rhombohedral ordered Mg0.5Cd0.5O (No. 166) by r2SCAN -> energy above hull 59 meV/atom, cohesive energy 4.17 eV/atom, density 6.27 g/cm³
monoclinic CrBr2Cl (No. 12) by r2SCAN+U+rVV10 -> electron mass (at 3° from the normal to the ab plane) 2.3 m_e, electron mass (along b) 5.7 m_e, electron mass (at 3° from a) 7.7 m_e